Crystal	Symmetry	Functional	Remark	Result
orthorhombic TaNb2MoCo2	Fmm2, No. 42	DFT-r2SCAN	-	volume of the conventional unit cell 359.1 Å³; number of atoms in the cell 24
trigonal Ac3InGa5O14	P321, No. 150	DFT-r2SCAN	-	volume of the conventional unit cell (Z = 1) 323.8 Å³; volume per atom 14.08 Å³
monoclinic NaMnAsO4	Pc, No. 7	r²SCAN+U	-	volume of the conventional unit cell 223.7 Å³; number of formula units Z 2
rhombohedral CsF3 (cesium trifluoride)	R-3m, No. 166	DFT-r2SCAN	-	volume of the conventional unit cell (hexagonal axes) 231.2 Å³; number of atoms in the cell 12; volume per atom 19.27 Å³
tetragonal Sc3Co2Zn	P4/mmm, No. 123	DFT-PBEsol	not the ground state; doubtful	volume of the conventional unit cell (6 atoms) 94.05 Å³
Ba7Ca8Zn(O2)16	P1	PBE0	-	volume of the conventional unit cell (48 atoms) 700.3 Å³
LiPO2F2	Cmcm	r²SCAN+rVV10	-	volume of the conventional unit cell (Z = 4) 265.7 Å³
cubic Al3Pb	Pm-3m, No. 221	rSCAN	-	volume of the conventional unit cell (4 atoms) 84.14 Å³; volume per atom 21.04 Å³